First-principles data

Task: estimate the r2SCAN + spin-orbit coupling result for BaLaAgTe<sub>2</sub>Se (Cmcm, no. 63).
Answer: undoped Seebeck coefficient (600 K) -80 μV/K and undoped Seebeck coefficient (900 K) -89 μV/K

Task: estimate the HSE result for SrCoO3 (P63/mmc).
Answer: calculated band gap 2.60 eV

Q: What does LDA give for Ga<sub>2</sub>STe<sub>2</sub> (Imm2, no. 44) (under biaxial strain of -0.75% in the (100) plane)?
A: The calculated smallest direct gap is 1.347 eV.

Task: estimate the HSE result for ordered SnCdS<sub>0.5</sub>Se<sub>1.5</sub> (R3m, no. 160).
Answer: calculated smallest direct gap 0.622 eV